1. BaNb2O6 (Pbam): r²SCAN volume of the unit cell (18 atoms) 250.2 Å³